compound  method  remark  result
amorphous Ge16In12Se72  r2SCAN+rVV10  a learned potential made the glass  average Born dynamical charge of germanium 2.46 e; average Born dynamical charge of indium 2.92 e; average Born dynamical charge of selenium -1.03 e
a-Ge$_{28}$Se$_{16}$S$_{56}$  r2SCAN+rVV10  a learned potential made the glass  average Born dynamical charge of germanium 2.41 e; average Born dynamical charge of sulfur -1.05 e; average Born dynamical charge of selenium -0.63 e